First-principles data

r²SCAN run on TbFeN2 (P4/mmm) finished: unit cell volume = 47.08 Å³, number of atoms in the cell = 4
r²SCAN run on Rb₃TlF₇ (Cm) finished: unit cell volume (Z = 2) = 443.1 Å³
r²SCAN run on Y₂Ni₂Te (P6̄m2) finished: conventional cell volume = 110.9 Å³, number of formula units Z = 1
r2SCAN+rVV10 run on MnGeSe₄ (C2/m) finished: conventional cell volume = 262.4 Å³, number of formula units Z = 2, volume per atom = 21.86 Å³
SevenNet-0 (machine-learned potential) run on WC-type molybdenum phosphide finished: unit cell volume = 29.20 Å³, number of formula units Z = 1, volume per atom = 14.60 Å³
r2SCAN+rVV10 run on LaCu₃ (Immm) finished: unit cell volume (24 atoms) = 408.7 Å³
LDA run on 1T-TiSSe (P3m1) finished: unit-cell volume = 55.62 Å³, number of formula units Z = 1
EAM (force field) run on Fe₃PtPd₂ (P4/mmm) finished: unit cell volume = 78.98 Å³, number of atoms in the cell = 6, volume per atom = 13.16 Å³
GGA-PBEsol run on ScAlN2 (P3m1) finished: cell volume V = 48.93 Å³, number of atoms in the cell = 4
GGA-PBEsol run on WMo₂Ta (P4/mmm) finished: cell volume = 63.74 Å³, number of formula units Z = 1, volume per atom = 15.93 Å³
PET-OMat-S (machine-learned potential) run on MnPt₄Ni₄ (I4/mmm) finished: unit cell volume = 240.9 Å³, number of formula units Z = 2
GGA-PBE run on Cs₄BiNbCl₁₂ (R3̄m) finished: cell volume (hexagonal axes) = 1989 Å³, number of formula units Z = 3
GGA-PBEsol run on AgAsSe2 (R-3m) finished: volume of the conventional unit cell (hexagonal axes, Z = 3) = 246.8 Å³
r²SCAN run on ZrPd₃ (P6₃/mmc) finished: unit cell volume = 128.2 Å³, number of formula units Z = 2, volume per atom = 16.02 Å³
r²SCAN run on niobium iron antimonide (P6₃mc) finished: volume of the conventional unit cell = 103.7 Å³, number of formula units Z = 2
PBE+D3 run on In₂PAs (P4̄m2) finished: conventional cell volume = 110.2 Å³, number of atoms in the cell = 4